- IrCo₂Mo₂Si₄ in Cm: DFT-LDA density of states N(E) averaged over approximately EF ± 0.4 eV 0.600 states/eV per atom
- Pt₂TeSeS₂ in P3m1, SL with (m, n) = (1, 1): rev-vdW-DF2 density of states N(E) averaged over approximately EF ± 0.4 eV 0.293 states/eV per atom
- SnCuAg₂Te₄ in Fmm2: r2SCAN meta-GGA density of states N(E) averaged over approximately EF ± 0.4 eV 0.440 states/eV per atom
- Sn₃In₅Au₄Pd₂ in P1: DFT-LDA density of states N(E) averaged over approximately EF ± 0.4 eV 0.361 states/eV per atom